We ran DFT-r2SCAN on ZrOs2 on AlN(000-1) and found that its interface energy is 2.00 J m-2.
When the C49-TiSi2/GaP(001) metal-semiconductor junction is calculated with DFT-r2SCAN, the interface energy is 0.274 J m-2.
We ran DFT-r2SCAN on the Sc2Pt/InAlP2(110) metal-semiconductor junction and found that its interface energy is -0.50 J m-2.
When the TiPt3/InAlAs2(001) metal-semiconductor junction is calculated with DFT-r2SCAN, the interface energy is 0.71 J m-2.